{"formula": "Pb3Hg2Se3Te2", "sg": "Cm", "xc": "PET-OMat-S (machine-learned potential)", "lowest q = 0 optical phonon frequency ν_opt (minus sign if imaginary) [cm⁻¹]": 17.81}
{"formula": "Se₂SiTeY₄", "sg": "#10", "xc": "r²SCAN+rVV10", "real part of the relative permittivity at 633 nm": 4.1, "imaginary relative permittivity (2nk) at 633 nm": 7.5}
{"formula": "AlFe₃", "sg": "#225", "case": "(111) face, top layer half a layer of Fe, then Fe and Al", "xc": "r²SCAN", "Fe magnetic moment (topmost sites, within atomic spheres) [μB]": 2.86}
{"formula": "SrLiIn2Sn", "sg": "I4mm", "xc": "HSE06", "calculated bandgap [eV]": 0.00}
{"formula": "Al₃Br₁₂La", "sg": "#152", "xc": "HSE06", "calculated smallest direct band-gap energy E_g,dir [eV]": 4.86, "calculated fundamental gap including spin–orbit effects [eV]": 4.77, "calculated direct gap E_g,dir with spin-orbit coupling included [eV]": 4.77}
{"formula": "Ga₂InS₃", "sg": "#15", "xc": "r²SCAN+rVV10", "calculated bandgap [eV]": 1.84}
{"formula": "AlBiS₃", "sg": "#14", "case": "electrons as charge carriers", "xc": "HSE06+SOC", "maximum PF/τ at 300 K [×10¹⁰ W/(m K² s)]": 10, "maximum PF/τ at 600 K [×10¹⁰ W/(m K² s)]": 14, "maximum PF/τ at 900 K [×10¹⁰ W/(m K² s)]": 16}
{"formula": "As₄Ba₃Cu₂", "sg": "#12", "case": "(100) face, top layer half a layer of Ba, then As", "xc": "r²SCAN+rVV10", "mean in-plane tensile surface stress [N/m]": 0.7}
{"formula": "Cu₂RbS₄V", "sg": "#40", "case": "Mg_Cu, Wyckoff position 4a (0, 0, 0.26)", "xc": "r²SCAN with HSE06 band edges", "ε(0/+) − E_v [eV]": 1.03, "E_c − ε(0/+) [eV]": 1.12}
{"formula": "CrGa₂MoO₆", "sg": "#15", "case": "(001) face, top layer 3 O, then Ga, from the bulk band edges", "xc": "HSE06", "surface IP [eV]": 5.60}
{"formula": "Ba2Zn3", "sg": "Immm", "xc": "r²SCAN", "g(E_F) [per eV per atom]": 0.56}
{"formula": "S₄Sc₂Sr", "sg": "#62", "case": "V_S, 4c site (0.38, 0.25, 0.53)", "xc": "r²SCAN with HSE06 band edges", "remark": "further charges may be stable", "ε(+/2+) − E_v [eV]": 2.21, "E_c − ε(+/2+) [eV]": 0.12, "ε(0/+) − E_v [eV]": 2.30, "E_c − ε(0/+) [eV]": 0.03}
{"formula": "GaLa₄Pd", "sg": "#15", "xc": "r²SCAN", "Drude plasma frequency [eV]": 2.25, "RMS Fermi velocity [×10⁵ m/s]": 2.56, "figure of merit ρ_0λ [×10⁻¹⁶ Ω m²]": 26.9, "lowest free-carrier plasma energy [eV]": 2.15, "maximum Drude plasma frequency [eV]": 2.42, "electrical resistivity times electron mean free path (ρ·λ) for transport along the best axis [×10⁻¹⁶ Ω m²]": 22.8}
{"formula": "C12H12HoNaO12", "sg": "C2221", "xc": "r²SCAN+rVV10", "m*_h,∥c [m0]": 1.0}
{"formula": "Ca₂O₈PaPu", "sg": "#65", "xc": "r²SCAN", "EFG tensor eigenvalue V_zz for Ca [×10²¹ V/m²]": 0.85, "quadrupole asymmetry parameter for calcium": 0.83, "magnitude of the Ca quadrupole coupling constant [MHz]": 0.838, "highest Ca NQR frequency [MHz]": 0.166}
{"formula": "pyrite-type GeN₂", "case": "electrons as charge carriers", "xc": "r²SCAN+SOC", "maximum PF/τ at 300 K [×10¹⁰ W/(m K² s)]": 24, "maximum PF/τ at 600 K [×10¹⁰ W/(m K² s)]": 63, "maximum PF/τ at 900 K [×10¹⁰ W/(m K² s)]": 100}
{"formula": "Ga₂InLa", "sg": "#123", "xc": "r²SCAN", "volume-normalised absorption cross-section of a small spherical particle in water over 400–700 nm [μm²/μm³]": 13, "volume-normalised absorption cross-section of a small spherical particle in water over 700–1350 nm [μm²/μm³]": 3.2}
{"formula": "La2Pd4Ge3As", "sg": "P4mm", "xc": "r²SCAN", "Drude plasma frequency [eV]": 4.68, "RMS Fermi velocity [×10⁵ m/s]": 6.27, "figure of merit ρ_0λ [×10⁻¹⁶ Ω m²]": 14.5, "lowest free-carrier plasma energy [eV]": 4.13, "maximum Drude plasma frequency [eV]": 5.61, "electrical resistivity times electron mean free path (ρ·λ) for transport along the best axis [×10⁻¹⁶ Ω m²]": 11.0}
{"formula": "K3VO3S", "sg": "P21/m", "case": "electrons", "xc": "r²SCAN+SOC", "remark": "The electrons are so heavy that they may hop rather than move in bands, which the calculation assumes", "600 K Seebeck coefficient when doped to 1e+18 carriers per cubic centimeter [μV/K]": -807, "600 K Seebeck coefficient when doped to 1e+19 carriers per cubic centimeter [μV/K]": -609, "600 K Seebeck coefficient when doped to 1e+20 carriers per cubic centimeter [μV/K]": -410, "600 K Seebeck coefficient when doped to 1e+21 carriers per cubic centimeter [μV/K]": -211}
{"formula": "H₂HfO₆P₂", "sg": "#147", "xc": "r²SCAN+rVV10", "ab-plane hole mass [m0]": 2.5, "m*_h,∥c [m0]": 8.6}
{"formula": "SrIrIn", "sg": "C2/m", "xc": "r²SCAN", "unscreened Drude plasma frequency ħω_p [eV]": 3.76, "minimum Drude plasma frequency over polarization directions [eV]": 2.36, "lowest-energy plasmon [eV]": 11.70, "fraction of incident sunlight absorbed by an opaque specimen [%]": 49, "fraction of daylight transmitted by a 10-nm-thick film [%]": 28, "spectral width of the hyperbolic regime [eV]": 0.00}
{"formula": "Fm-3m ZrO2(111), distorted by relaxation, on Fm-3m TaN(100)", "xc": "r²SCAN+rVV10", "remark": "it rests on a soft mode; this method missed its lab check", "static dielectric constant ε_⊥ of the film perpendicular to its plane": 39.9}
{"formula": "GaInO₄Zn", "sg": "#160", "case": "Bi_Ga, at the chemical potential limit most favorable to the defect", "xc": "r²SCAN with HSE06 band edges", "remark": "further charges may be stable", "E_form (E_F at midgap) [eV]": 1.61}
{"formula": "ordered Mg₀.₅Hg₀.₅MnTe₂", "sg": "#160", "xc": "PBEsol", "remark": "not the ground state", "elastic stiffness constant C44 [GPa]": 10.04, "largest atomic spin magnetic moment [μB]": 4.426, "isotropic Poisson ratio (VRH)": 0.369, "polycrystalline longitudinal elastic wave velocity v_l [km s⁻¹]": 3.189, "transverse elastic wave velocity in the polycrystal [km s⁻¹]": 1.453, "elastic Debye temperature θ_D [K]": 153.3}
{"formula": "ordered Ba₁.₅Sr₀.₅NF", "sg": "#8", "xc": "r²SCAN", "remark": "signs depend on the cell's orientation", "linear electrooptic coefficient r42 (ionic term) [pm/V]": 13.0, "linear electrooptic coefficient r33 (ionic term) [pm/V]": -7.26, "linear electrooptic coefficient r23 (ionic term) [pm/V]": 6.12, "linear electrooptic coefficient r21 (ionic term) [pm/V]": -5.73, "linear electrooptic coefficient r62 (ionic term) [pm/V]": -3.83, "linear electrooptic coefficient r53 (ionic term) [pm/V]": -2.84}
{"formula": "ordered Hf₀.₈₇₅Zr₀.₁₂₅O₂", "sg": "#119", "case": "Zr 3d5/2 XPS peak", "xc": "HSE06", "binding energy E_B (E_VBM = 0) [eV]": 178.01}
{"formula": "H₄NiSr₂", "sg": "#139", "xc": "LDA", "remark": "doubtful: it includes the strain energy of another functional's geometry", "formation enthalpy [eV atom⁻¹]": -0.48}
{"formula": "CaMg₃Rh₂", "sg": "#191", "xc": "r²SCAN", "volume-normalised absorption cross-section of a small spherical particle in water over 400–700 nm [μm²/μm³]": 23, "volume-normalised absorption cross-section of a small spherical particle in water over 700–1350 nm [μm²/μm³]": 6.7}
{"formula": "AsSe₃Te₄Y₈", "sg": "#166", "xc": "r²SCAN+rVV10", "ρλ along the worst axis [×10⁻¹⁶ Ω m²]": 48.3}
{"formula": "SrCr2F6", "sg": "C2/m", "xc": "r²SCAN+U", "Sr phonon band center [cm⁻¹]": 134, "Cr phonon band center [cm⁻¹]": 236, "F phonon band center [cm⁻¹]": 259}
{"formula": "Au₂GaZr", "sg": "#225", "xc": "PBEsol", "remark": "doubtful", "Fermi velocity averaged over the Fermi surface [10⁵ m/s]": 7.358}
{"formula": "ZnTe (110)/Y₂SiO₅ (101̄) heterojunction", "xc": "r²SCAN+rVV10 with HSE06 band edges", "valence band step from Y₂SiO₅ to ZnTe [eV]": 3.12, "conduction band step from Y₂SiO₅ to ZnTe [eV]": -1.41}